First-principles data

compound, space group, case, method, result
Zr3GeP, Cmcm, -, PBEsol, electronic density of states near the Fermi level (within about 0.2 eV) 0.650 states/eV per atom; G_VRH 44.23 GPa; Young's modulus (Voigt–Reuss–Hill average) 118.2 GPa; ν_VRH 0.337; polycrystalline P-wave velocity 5.275 km s⁻¹; polycrystalline shear wave velocity 2.618 km s⁻¹
In2V2O7, C2/m, "(110) surface, 10.3 Å film", PBEsol, CBM depth below vacuum 5.01 eV
ScBi3Sb2Te9, P3m1, "Pb(Bi) (site 3 of 3), 1 in 9", r²SCAN+D3(BJ), substitutional energy -0.18 eV
BaNiRh2, R3m, -, r2SCAN, Fermi-level density of states 0.93 per eV per atom